Simulation summary

## triclinic GdPSe$_2$S$_2$ [P-1, no. 2]
r2SCAN+rVV10 results
mean electron mass: 1.10 m_e

## rhombohedral ordered In$_{0.5}$Ga$_{0.5}$S$_{0.75}$Se$_{0.25}$ [R3m, no. 160]
r2SCAN+D3(BJ) results
mean electron mass: 0.18 m_e

## PbAt2 [R-3m], sheet, 1 layer
LAK results
mean electron mass: 0.19 m_e

## monoclinic LiSr$_2$ScB$_4$O$_{10}$ [P2$_1$/c, no. 14]
r²SCAN results
mean electron mass: 8.40 m_e

## trigonal HfPd$_2$O$_6$ [P-31m, no. 162]
MS2 results
mean electron mass: 0.59 m_e

## triclinic hafnium pyrophosphate [P-1, no. 2]
r²SCAN results
mean electron mass: 1.90 m_e

## monoclinic Cs$_4$P$_2$Se$_9$ [C2/c, no. 15]
r2SCAN+rVV10 results
mean electron mass: 2.10 m_e

## half-Heusler TaPtGa
GGA-PBEsol results
mean electron mass: 0.19 m_e

## rhombohedral Cd$_5$Zn$_2$S$_6$Se [R3m, no. 160], -3% [0001] uniaxial strain
r²SCAN results
mean electron mass: 0.16 m_e

## orthorhombic ordered InBr$_{0.5}$Cl$_{0.5}$ [Pmmm, no. 47], superlattice with 3/3 periodicity
r²SCAN results
remark: doubtful
mean electron mass: 0.28 m_e

## PtI4 [Pbca]
r2SCAN+rVV10 results
mean electron mass: 3.00 m_e

## wurtzite aluminum arsenide
GGA-PBEsol results
mean electron mass: 0.29 m_e
experiment: AlAs (F-43m): electron mass 0.71 m_e (density-of-states, X minimum)

## trigonal Mg$_4$SnZnO$_6$ [P-3m1, no. 164]
AM05 results
mean electron mass: 0.79 m_e

## Cs2Se2 [Pbam]
r2SCAN+rVV10 results
mean electron mass: 1.30 m_e

## monoclinic Pb$_2$Sn$_2$HgS$_5$ [Cm, no. 8], under biaxial strain of +1% in the (001) plane
r²SCAN results
mean electron mass: 0.33 m_e

## orthorhombic RbGdNiO$_3$ [Cmcm, no. 63]
r2SCAN+U results
mean electron mass: 7.00 m_e

## rhombohedral NaAuBr$_2$ [R-3m, no. 166]
GGA-PBEsol results
mean electron mass: 0.43 m_e

## tetragonal RaCu$_2$O$_4$ [I4$_1$/a, no. 88]
r²SCAN results
mean electron mass: 9.10 m_e

## trigonal Ac$_2$GeBr$_2$ [P-3m1, no. 164]
r2SCAN+rVV10 results
mean electron mass: 0.39 m_e

## orthorhombic TaSbO$_4$ [Cmc2$_1$, no. 36]
r²SCAN results
mean electron mass: 1.60 m_e

## GdBiCuO4 [I4mm]
r2SCAN+rVV10 results
mean electron mass: 0.82 m_e

## TaNb3N4 [Cm]
HSE06 results
mean electron mass: 0.46 m_e

## trigonal BaZrNb$_2$O$_8$ [P-3m1, no. 164]
r²SCAN results
mean electron mass: 1.20 m_e

## monoclinic ordered Sr$_{0.5}$Ca$_{1.5}$SnO$_4$ [Pm, no. 6]
HSE06 results
mean electron mass: 0.38 m_e